1. lanthanum platinum germanide LaPt2Ge in Cmcm: DFT (r2SCAN) energy above hull 11 meV/atom, cohesive energy 5.88 eV/atom, states at Fermi level 0.62 per eV per atom, unenhanced Sommerfeld coefficient 5.84 mJ/(mol K²), density 12.06 g/cm³, formation energy with spin-orbit coupling -1.059 eV/atom
2. Pt5GeSi in P4/mmm: DFT (r2SCAN) energy above hull 65 meV/atom, cohesive energy 5.74 eV/atom, states at Fermi level 0.12 per eV per atom, unenhanced Sommerfeld coefficient 1.96 mJ/(mol K²), density 16.67 g/cm³, formation energy with spin-orbit coupling -0.418 eV/atom
3. CsTlPbBi2 in I-4m2: r2SCAN+rVV10 energy above hull 0.0 meV/atom, cohesive energy 2.54 eV/atom, states at Fermi level 0.29 per eV per atom, unenhanced Sommerfeld coefficient 3.40 mJ/(mol K²), density 8.18 g/cm³, formation energy with spin-orbit coupling -0.288 eV/atom
4. Pt4Ce2Si2P in Cm: DFT (r2SCAN) energy above hull 2 meV/atom, cohesive energy 6.06 eV/atom, states at Fermi level 0.53 per eV per atom, unenhanced Sommerfeld coefficient 11.16 mJ/(mol K²), density 11.24 g/cm³
5. Mg3ZnBi intermetallic in P2_1/m: DFT (r2SCAN) energy above hull 88 meV/atom, cohesive energy 1.90 eV/atom, states at Fermi level 0.27 per eV per atom, unenhanced Sommerfeld coefficient 3.15 mJ/(mol K²), density 5.02 g/cm³, formation energy with spin-orbit coupling -0.109 eV/atom
6. Ca2Cu15Al2 intermetallic in R-3m: DFT (r2SCAN) energy above hull 41 meV/atom, cohesive energy 3.79 eV/atom, states at Fermi level 0.38 per eV per atom, unenhanced Sommerfeld coefficient 16.7 mJ/(mol K²), density 6.86 g/cm³
7. CaPt2In3 intermetallic in Pn-3m: DFT (r2SCAN) energy above hull 77 meV/atom, cohesive energy 4.14 eV/atom, states at Fermi level 0.57 per eV per atom, unenhanced Sommerfeld coefficient 8.04 mJ/(mol K²), density 9.24 g/cm³, formation energy with spin-orbit coupling -0.674 eV/atom
8. barium calcium tin oxide Ba3CaSn2O9 in P-3m1: DFT (r2SCAN) energy above hull 115 meV/atom, cohesive energy 5.06 eV/atom, states at Fermi level 0.44 per eV per atom, unenhanced Sommerfeld coefficient 15.8 mJ/(mol K²), density 6.07 g/cm³, formation energy with spin-orbit coupling -2.371 eV/atom
9. NbZn4 intermetallic in Imma: DFT (r2SCAN) energy above hull 69 meV/atom, cohesive energy 2.56 eV/atom, states at Fermi level 0.40 per eV per atom, unenhanced Sommerfeld coefficient 4.70 mJ/(mol K²), density 7.95 g/cm³
10. MgHfZnGa in Pmmm: DFT (r2SCAN) energy above hull 57 meV/atom, cohesive energy 3.40 eV/atom, states at Fermi level 0.30 per eV per atom, unenhanced Sommerfeld coefficient 2.84 mJ/(mol K²), density 8.10 g/cm³, formation energy with spin-orbit coupling -0.305 eV/atom
11. strontium aluminum titanium oxide Sr3Al2TiO9 in P-3m1: DFT (r2SCAN) energy above hull 59 meV/atom, cohesive energy 5.92 eV/atom, states at Fermi level 0.38 per eV per atom, unenhanced Sommerfeld coefficient 13.3 mJ/(mol K²), density 4.99 g/cm³
12. MnNi2Rh3 in Cmmm: DFT (r2SCAN) energy above hull 44 meV/atom, cohesive energy 4.92 eV/atom, states at Fermi level 1.07 per eV per atom, unenhanced Sommerfeld coefficient 15.12 mJ/(mol K²), density 10.49 g/cm³